Formula & Symmetry & Functional & Result \\
\hline
Hf4Ta3Mo4Os & C2/m & DFT (r2SCAN) & unit cell volume (Z = 2) 441.8 Å³ \\
ScHfIrRh & F-43m & MACE-MPA-0 (machine-learned potential) & unit cell volume 275.4 Å³; number of formula units Z 4 \\
Li6Fe2O7 & P-1 & r2SCAN+U & unit cell volume 135.6 Å³; number of atoms in the cell 15 \\
Na2PbReCl8 & P2/m & r2SCAN+rVV10 & unit cell volume (12 atoms) 315.2 Å³ \\
TiNbMoCo & Imm2 & DFT (PBEsol) & unit cell volume 117.2 Å³; number of formula units Z 2; volume per atom 14.65 Å³ \\
GdAgSeS & P21 & DFT (r2SCAN) & unit cell volume (8 atoms) 190.4 Å³; volume per atom 23.80 Å³ \\
Sc3C2Br & P-3m1 & WC & unit cell volume 91.94 Å³; number of atoms in the cell 6 \\
La8As3Se4S & R-3m & r2SCAN+rVV10 & unit cell volume (hexagonal axes) 1357 Å³; number of formula units Z 3; volume per atom 28.27 Å³ \\
Sc2CoP & Amm2 & DFT (r2SCAN) & unit cell volume 133.8 Å³; number of atoms in the cell 8 \\
Sc2GeTe & R-3m & DFT (r2SCAN) & unit cell volume (hexagonal axes, Z = 3) 281.6 Å³ \\
FeNb2TeS5 & Cm & rVV10 & unit cell volume 377.9 Å³; number of atoms in the cell 18 \\
GaAu & P4/nmm & DFT (r2SCAN) & unit cell volume (Z = 2) 70.27 Å³ \\